DFT results

Within SOGGA11, InCu$_{2}$Li$_{6}$ (Immm) is found to have a cell volume V of 262.4 Å³, a number of atoms in the cell of 18 and a volume per atom of 14.58 Å³.
La4RuIr (Cmmm) was studied in DFT-r2SCAN, where its unit cell volume (12 atoms) equals 394.8 Å³.
Ca4N2BrI (R-3m) was studied in DFT (LDA), where its unit cell volume (hexagonal axes) equals 489.3 Å³ and its number of atoms in the cell equals 24.
InNaRb$_{2}$H$_{6}$ (Fm$\bar{3}$m) was studied in DFT-r2SCAN, where its cell volume equals 631.2 Å³, its number of atoms in the cell equals 40 and its volume per atom equals 15.78 Å³.
Within MACE-MPA-0 (machine-learned potential), Co$_{2}$CaGe$_{2}$ (I4/mmm) is found to have a cell volume V of 163.5 Å³ and a number of atoms in the cell of 10.
Within MS0, ZrRhBi (F-43m) is found to have a unit cell volume of 259.5 Å³ and a number of atoms in the cell of 12.
Within DFT-r2SCAN, titanium diantimonide (I4/mcm) is found to have a unit-cell volume of 260.2 Å³, a number of atoms in the cell of 12 and a volume per atom of 21.68 Å³.
PbLiTeF (P4/nmm) was studied in SevenNet-l3i5 (machine-learned potential), where its volume of the conventional unit cell (8 atoms) equals 179.5 Å³.
Within WC, BaCaZr2O6 (Amm2) is found to have a volume of the conventional unit cell of 287.3 Å³ and a number of formula units Z of 2.
Within EAM (force field), Mo$_{4}$TaTi (P2/m) is found to have a cell volume (Z = 1) of 97.79 Å³ and a volume per atom of 16.30 Å³.
Within DFT-r2SCAN, anhydrous zinc sulfate (F$\bar{4}$3m) is found to have a conventional cell volume of 472.6 Å³ and a number of atoms in the cell of 24.
RhLaCa (P3m1) was studied in r2SCAN+rVV10, where its unit cell volume (3 atoms) equals 95.37 Å³.
Within PET-MAD-S 1.6 (machine-learned potential), Ti$_{2}$NbSi$_{2}$Ge (P2/m) is found to have a volume of the conventional unit cell (6 atoms) of 93.05 Å³ and a volume per atom of 15.51 Å³.
IBrCl (P2$_{1}$/c) was studied in r2SCAN+rVV10, where its unit cell volume (12 atoms) equals 396.0 Å³ and its volume per atom equals 33.00 Å³.
Within DFT-r2SCAN, ZrLi$_{2}$As$_{2}$ (P$\bar{3}$m1) is found to have a cell volume V (5 atoms) of 93.25 Å³.
Within AM05, quartz (silicon dioxide) (P3$_{2}$21) is found to have a volume of the unit cell (Z = 3) of 120.4 Å³.
Within DFT-HSE06, Hf2ZrSiO8 (I-42m) is found to have a volume of the conventional unit cell of 253.9 Å³, a number of atoms in the cell of 24 and a volume per atom of 10.58 Å³.
Within TM, InGaP2 (R3m) is found to have a cell volume V (hexagonal axes, 24 atoms) of 544.7 Å³.
Within optB88-vdW, LiMgBi (P4/nmm) is found to have a volume of the conventional unit cell of 142.9 Å³, a number of atoms in the cell of 6 and a volume per atom of 23.81 Å³.
tantalum monocarbide (F$\bar{4}$3m) was studied in DFT (LDA), where its unit cell volume equals 108.7 Å³ and its number of atoms in the cell equals 8.
GaAlPAs (R3m) was studied in DFT (LDA), where its unit-cell volume (hexagonal axes) equals 254.3 Å³ and its number of atoms in the cell equals 12.
Within DFT-PBE, ZrHfN (Cmmm) is found to have a cell volume V of 190.2 Å³ and a number of atoms in the cell of 12.
Within DFT-HSE06, LaAlTeO6 (P-31c) is found to have a unit cell volume of 232.0 Å³ and a number of atoms in the cell of 18.
PdBaTe (F$\bar{4}$3m) was studied in MS1, where its cell volume equals 359.3 Å³ and its number of formula units Z equals 4.